Simulation summary

Crystal & Space group & expt. & Functional & Remark & Result \\
\hline
orthorhombic PbP6N12H4 & Fmm2 & - & r²SCAN & - & energy above hull 0.0 meV/atom; cohesive energy 4.40 eV/atom; density 3.78 g/cm³; formation energy with spin-orbit coupling -0.475 eV/atom \\
triclinic (CH3NH3)2AgRuCl6 & P-1 & - & r²SCAN+rVV10 & - & energy above hull 34 meV/atom; cohesive energy 3.52 eV/atom; density 2.78 g/cm³ \\
triclinic C16H16N4OS & P-1 & - & r²SCAN+rVV10 & - & energy above hull 226 meV/atom; cohesive energy 4.94 eV/atom; density 1.40 g/cm³ \\
monoclinic Tl3BiSc2S6 & C2/m & - & r²SCAN & - & energy above hull 6 meV/atom; cohesive energy 4.08 eV/atom; density 6.20 g/cm³; formation energy with spin-orbit coupling -1.153 eV/atom \\
AuS2Cl2 & P-1 & - & r²SCAN+rVV10 & - & energy above hull 0.0 meV/atom; cohesive energy 2.80 eV/atom; density 4.38 g/cm³; formation energy with spin-orbit coupling -0.282 eV/atom \\
monoclinic Cs2LaTbS4 & P2/m & - & r²SCAN+rVV10 & 4f levels left out & energy above hull 12 meV/atom; density 4.70 g/cm³ \\
monoclinic BaNiRu2O8 & C2/m & - & r²SCAN+U & - & energy above hull 88 meV/atom; density 4.73 g/cm³ \\
Ta3P6TeO24 & R3 & - & r²SCAN & - & energy above hull 23 meV/atom; cohesive energy 5.83 eV/atom; density 4.19 g/cm³; formation energy with spin-orbit coupling -2.457 eV/atom \\
monoclinic KBa2PuO6 & P2_1/c & - & r²SCAN+U & - & energy above hull 0.0 meV/atom; density 6.14 g/cm³ \\
monoclinic Rb3DyHo2O6 & C2/m & - & r²SCAN & 4f levels left out & energy above hull 2 meV/atom; density 6.92 g/cm³ \\
Ac(SeO4)Cl & C2/m & - & r²SCAN & - & energy above hull 4 meV/atom; cohesive energy 4.66 eV/atom; density 4.92 g/cm³; formation energy with spin-orbit coupling -1.979 eV/atom \\
monoclinic K3PmSb2Te6 & C2/m & - & r²SCAN+rVV10 & 4f levels left out & energy above hull 6 meV/atom; density 4.94 g/cm³; formation energy with spin-orbit coupling -0.947 eV/atom \\
C12H19BO4 & P-1 & - & r²SCAN+rVV10 & - & energy above hull 144 meV/atom; cohesive energy 4.68 eV/atom; density 1.32 g/cm³ \\
monoclinic Ba3CaBi6Se13 & P2_1/m & - & r²SCAN+rVV10 & - & energy above hull 0.0 meV/atom; cohesive energy 3.74 eV/atom; density 6.63 g/cm³; formation energy with spin-orbit coupling -1.093 eV/atom \\
orthorhombic Cs2KTiBr6 & Immm & - & r²SCAN+U+rVV10 & - & energy above hull 17 meV/atom; density 3.86 g/cm³ \\
monoclinic KLiMoCl6 & Cc & - & r²SCAN+U+rVV10 & - & energy above hull 35 meV/atom; density 2.47 g/cm³ \\
triclinic Bi4(BO3)4(O2) & P-1 & - & r²SCAN & - & energy above hull 68 meV/atom; cohesive energy 5.09 eV/atom; density 6.31 g/cm³; formation energy with spin-orbit coupling -1.649 eV/atom \\
tetragonal Fr2NiH4 & P4_2/mnm & - & r²SCAN & - & energy above hull 0.0 meV/atom; density 5.01 g/cm³; formation energy with spin-orbit coupling -0.213 eV/atom \\
CaCr(CO3)2 & P-1 & - & r²SCAN+U & - & energy above hull 74 meV/atom; density 3.14 g/cm³ \\
monoclinic Ba2In2O5 (barium indium oxide) & C2/c & - & r²SCAN & - & energy above hull 34 meV/atom; cohesive energy 4.85 eV/atom; density 6.51 g/cm³ \\
monoclinic CeSCl & P2_1/c & CeSCl (orthorhombic, α-CeSI type, Pbca): density 4.33 g/cm³ (X-ray density, X-ray powder diffraction) & r²SCAN+rVV10 & - & energy above hull 10 meV/atom; cohesive energy 5.47 eV/atom; density 4.17 g/cm³ \\
monoclinic Be2V2O7 & C2/c & - & r²SCAN & - & energy above hull 39 meV/atom; cohesive energy 5.97 eV/atom; density 3.04 g/cm³ \\
monoclinic LiHgPuO5 & C2/c & - & r²SCAN & - & energy above hull 28 meV/atom; cohesive energy 4.30 eV/atom; density 7.54 g/cm³; formation energy with spin-orbit coupling -1.934 eV/atom \\
tetragonal ordered LaOBr0.25Cl0.75 & P4mm & - & r²SCAN & - & energy above hull 3 meV/atom; cohesive energy 6.15 eV/atom; density 5.52 g/cm³ \\